DFT results

Compound, Space group, Case, Theory, Remark, Result
Ta2CuSi, "Amm2, orthorhombic", -, r²SCAN, -, Fermi-level DOS projected onto Ta 5d orbitals (per eV per Ta atom) 0.63; Fermi-level DOS projected onto Cu 3d orbitals (per eV per Cu atom) 0.13; Fermi-level DOS projected onto Si 3p orbitals (per eV per Si atom) 0.064
Sr2NiP, "R3m, rhombohedral", -, r2SCAN+rVV10, -, 450 nm reflectance 43 %; 550 nm reflectance 36 %; 633 nm reflectance 44 %; 650 nm reflectance 44 %
AlGaN2(10-10) with a CoP overlayer, -, -, r²SCAN, -, interface energy per unit area 1.47 J m⁻²
Bi3SeBr7, "P3m1, trigonal", -, r2SCAN+rVV10, -, in-plane (ab) electron effective mass 0.32 m_0; effective mass of electrons along the crystallographic c axis 4.4 m_0
Y3MnGaS7, P63, -, r²SCAN, -, ∂Eg/∂p -28.8 meV/GPa; calculated V(dE_g/dV) 1.79 eV; calculated rate of change of the minimum vertical gap with the natural logarithm of volume 1.65 eV; fractional change in magnetic moment per fractional change in volume 0.15; bulk modulus under hydrostatic loading 62.1 GPa
Ti3TaMo8, "Immm, orthorhombic", -, BEEF-vdW, -, electronic density of states near the Fermi level (within about 0.4 eV) 0.776 states/eV per atom
BaYAgTe3, "P2_1/m, monoclinic", -, r2SCAN+rVV10, -, VB1–VB2 splitting 0.11 eV
Rb2CuTaS4, "Fddd, orthorhombic", "neutral Rb monovacancy (VRb), 32-atom cell", HSE, -, calculated largest gap near EF 3.024 eV; calculated ε(lowest unoccupied) − ε(highest occupied) 0.000 eV; cell spin magnetic moment 1 μ_B; maximum spin magnetic moment on a single atom 0.139 μ_B
Mn3OF6, "P1, triclinic", -, r2SCAN+U shifted to the HSE06 gap, -, refractive index n for 589 nm light polarised at 55° to the c axis 1.92; index of refraction at 589 nm along a principal axis tilted 30° from a 2.15; principal refractive index at 589 nm (33° from b) 2.34
LiPdCl4, "P-1, triclinic", -, r2SCAN+rVV10, -, energy above hull (E_hull) 20 meV per atom; cohesive energy Ec 3.03 eV/atom; volumetric mass density 3.38 g/cm³
selenium monosulfide (SeS), "P1, triclinic", +3% biaxial strain in the (010) plane, r2SCAN+D3(BJ), doubtful: it relaxed to a cell whose proportions differ from the given one's by over 8%, min. optical phonon freq. at Γ (imag. as negative) 64.32 cm^-1
ScCuAg, "P4/mmm, tetragonal", -, r²SCAN, -, main component Vzz of the EFG tensor at Cu -2.88 ×10²¹ V/m²; EFG asymmetry parameter η at the Cu site 0.00; unsigned quadrupole coupling constant (QCC) of Cu 15.3 MHz; highest zero-field quadrupole resonance frequency of the Cu nuclei 7.65 MHz; main component Vzz of the EFG tensor at Ag -1.92 ×10²¹ V/m²; EFG asymmetry parameter η at the Ag site 0.00